Crystal; Space group; System; Theory; Remark; Result
C10H6S2; P-1; at 1 GPa; r²SCAN+D3(BJ); doubtful; hole eff. mass (directional harmonic avg.) 2.648 m0
TaMoIr6; P-6m2; -; r2SCAN; -; "lightness in the CIE L*a*b* color space 82; CIELAB a* 0.00; yellowness (b*) -1; CIELAB chroma C* 1"